compound & symmetry & case & functional & remark & result \\
\hline
NaBa$_{2}$TlI$_{6}$ & R3 & - & DFT-PBEsol & - & lowest ω$_{opt}$(Γ) (< 0 if imaginary) 22.46 1/cm; orientationally averaged electronic relative permittivity ε$_{r}$,∞ 3.777; n$_{∞}$ (orientational average) 1.944; birefringence (n$_{e}$ − n$_{o}$) -0.019 \\
L10 NbIr & - & under uniaxial strain of -1% in the [100] direction & DFT-PBEsol & - & lowest ω$_{opt}$(Γ) (< 0 if imaginary) 153.2 1/cm \\
CaMgAsCl & R-3m & - & PBEsol+D3(BJ) & doubtful: it relaxed to a cell whose proportions differ from the given one's by over 8% & lowest ω$_{opt}$(Γ) (< 0 if imaginary) 83.68 1/cm \\
SrNiAuCd & R3m & +4.5% biaxial strain in the (11-20) plane, other dimensions held & DFT-PBEsol & - & lowest ω$_{opt}$(Γ) (< 0 if imaginary) 55.39 1/cm \\